Simulation summary

When 1T-PtSe$_{2}$ in P-3m1, No. 164 is calculated with rev-vdW-DF2, the magnetic moment per formula unit is 0.00 μB.

We ran PBEsol+SOC on CoTlCl$_{3}$ in P6$_{3}$/mmc, No. 194 (remark: other calculations of this phase find no net moment) and found that its magnetic moment is 2.99 μB/formula unit.